Calculated properties

Within HSE06, WO3 (space group Pm-3m) (+2.4% biaxial strain in the (111) plane) is found to have a calculated lowest direct bandgap of 2.624 eV, a total energy per atom referenced to zero strain of 16.16 meV per atom and an average in-plane normal stress (+ tensile, − compressive) of 7.933 GPa. Measurements on unstrained WO3 (P21/c) find a smallest direct gap of 3.5 eV (direct optical gap, photoelectrochemical).
chalcopyrite magnesium germanium diarsenide was studied in r2SCAN0, where its calculated lowest direct bandgap equals 2.363 eV.